First-principles data

Crystal & Symmetry & Theory & Remark & Magnetic moment [μB/formula unit] \\
\hline
HfSb & P2$_{1}$3 & DFT (r2SCAN) & - & 0.00 \\
EuCsAsSe$_{3}$ & P2$_{1}$/c & r2SCAN+rVV10 & the magnetic order is undecided & 7.00 \\
Ni$_{3}$Cd$_{2}$O$_{5}$ & R-3m & r2SCAN+U & the magnetic order is undecided & 2.0 \\
GaCo$_{5}$ & Cmmm & N12 & - & 6.31 \\
(C$_{5}$H$_{9}$N$_{2}$)(HF$_{2}$) & P2$_{1}$/m & r2SCAN+rVV10 & - & 0.00 \\
La3ZrO & Pm-3m & r2SCAN+rVV10 & - & 0.00 \\
Au$_{3}$Mo & Pmmn & DFT (r2SCAN) & another spin order may be lower & 1.70 \\
SrMn2O4 & C2221 & r2SCAN+U+rVV10 & - & 0.00 \\
Ni$_{2}$PtCo$_{2}$ & I4/mmm & hybrid DFT (HSE06) & doubtful: the run may have ended in a false, metastable or unconverged electronic or spin state & 6.10 \\
Cu$_{3}$Rh$_{4}$Ge & I4/mmm & DFT (r2SCAN) & - & 1.8 \\
Sn2SeS3 & Pm & r2SCAN+rVV10 & - & 0.00 \\
NbHf$_{2}$Te$_{2}$ & I4/mmm & r2SCAN+rVV10 & - & 0.00 \\